{"compound": "wurtzite-derived cadmium tin nitride", "method": "r2SCAN+rVV10", "cell volume (16 atoms) [Å³]": 247.4, "volume per atom [Å³]": 15.46}
{"compound": "Si4GeSn3", "space_group": "Pm, No. 6", "method": "AM05", "cell volume [Å³]": 206.9, "number of formula units Z": 1}
{"compound": "CaZnSi3O8", "space_group": "P-1", "method": "HSE06", "cell volume [Å³]": 342.2, "number of atoms in the cell": 26}
{"compound": "AgNbO3 (silver niobate)", "space_group": "R3c, No. 161", "method": "r2SCAN+rVV10", "cell volume (hexagonal axes) [Å³]": 363.6, "number of atoms in the cell": 30}
{"compound": "MgHf3Mo", "space_group": "P3, No. 143", "method": "r²SCAN", "cell volume [Å³]": 1571, "number of atoms in the cell": 75, "volume per atom [Å³]": 20.95}
{"compound": "Zn2Al3InO8", "space_group": "R-3m, No. 166", "method": "r2SCAN+D4", "cell volume (hexagonal axes) [Å³]": 426.0, "number of atoms in the cell": 42}
{"compound": "Na2Nb2Sb2O", "space_group": "I4/mmm", "method": "r²SCAN", "cell volume [Å³]": 298.3, "number of formula units Z": 2, "volume per atom [Å³]": 21.31}
{"compound": "Si2CGe", "space_group": "P3m1, No. 156", "method": "GGA-PBEsol", "cell volume [Å³]": 61.02, "number of formula units Z": 1, "volume per atom [Å³]": 15.26}
{"compound": "Zr4PdNi", "space_group": "I422, No. 97", "method": "EAM (force field)", "cell volume [Å³]": 236.4, "number of atoms in the cell": 12}
{"compound": "In4BAsP2Sb2", "space_group": "Cm, No. 8", "method": "r2SCAN+rVV10", "cell volume [Å³]": 517.4, "number of atoms in the cell": 20}
{"compound": "YPO4 (yttrium phosphate)", "space_group": "P6222, No. 180", "method": "MACE-MPA-0 (machine-learned potential)", "cell volume [Å³]": 372.6, "number of atoms in the cell": 18}
{"compound": "Ta2NbIn", "space_group": "P4/mmm, No. 123", "method": "GGA-PBEsol", "cell volume (Z = 1) [Å³]": 73.54, "volume per atom [Å³]": 18.38}
{"compound": "Cu2ZnSiO4", "space_group": "I-4, No. 82", "method": "HSEsol", "cell volume [Å³]": 174.7, "number of atoms in the cell": 16, "volume per atom [Å³]": 10.92}
{"compound": "Cs2YAuBi2", "space_group": "Ibam, No. 72", "method": "r²SCAN", "cell volume (24 atoms) [Å³]": 1033}
{"compound": "InAlPAs", "space_group": "R3m", "method": "GGA-PBE", "cell volume (hexagonal axes) [Å³]": 298.1, "number of formula units Z": 3}
{"compound": "olivine LiScGeO4", "method": "r²SCAN", "cell volume (28 atoms) [Å³]": 316.7, "volume per atom [Å³]": 11.31}
{"compound": "ilmenite-type NaNbO3", "space_group": "R-3", "method": "MACE-MPA-0+D3(BJ) (machine-learned potential)", "cell volume (hexagonal axes, 30 atoms) [Å³]": 390.2, "volume per atom [Å³]": 13.01}
{"compound": "AcNiAl", "space_group": "P-62m", "method": "r²SCAN", "cell volume (Z = 3) [Å³]": 197.5}
{"compound": "BaGaN", "space_group": "Cmcm, No. 63", "method": "r²SCAN", "cell volume (12 atoms) [Å³]": 272.4}
{"compound": "Mg2Sn2SbPAs2", "space_group": "P1", "method": "SevenNet-0 (machine-learned potential)", "cell volume (16 atoms) [Å³]": 468.0}
{"compound": "ordered Hf0.5Ti1.5P", "space_group": "I4mm, No. 107", "method": "r²SCAN", "cell volume (12 atoms) [Å³]": 184.7}
{"compound": "CrMoN2", "space_group": "P3m1, No. 156", "method": "SevenNet-0 (machine-learned potential)", "cell volume (8 atoms) [Å³]": 77.86, "volume per atom [Å³]": 9.732}
{"compound": "InGaAlSb3", "space_group": "P3m1, No. 156", "method": "PET-MAD-S 1.6+D3(BJ) (machine-learned potential)", "cell volume [Å³]": 183.6, "number of atoms in the cell": 6}
{"compound": "MgScAu2", "space_group": "Fm-3m, No. 225", "method": "GGA-PBEsol", "cell volume (Z = 4) [Å³]": 288.2}